Computed values

We ran an optimally tuned hybrid (PBE-based, with a spin-orbit correction) on OsSi2P4 [Pc] and found that its computed energy difference ΔEg between the smallest direct and fundamental band gaps using the optimally tuned (OT) hybrid is 0.33 eV.